Calculated properties

According to self-consistent phonons (a learned potential corrected by r2SCAN, on DFT's structure as the potential relaxed it when warm), chalcopyrite BeSnAs2 (I-42d, No. 122) has a S_vib (600 K, SCPH, r2SCAN-corrected MLIP) of 180.8 J/(mol K), a SCPH phonon free energy at 600 K using a machine-learned potential corrected to r2SCAN of -119.5 meV/atom, a volume at 600 K from SCPH with an r2SCAN-corrected machine-learned potential of 22.59 Å³ per atom and a degree of anharmonicity at 600 K (SCPH, machine-learned potential corrected to r2SCAN) of 0.263.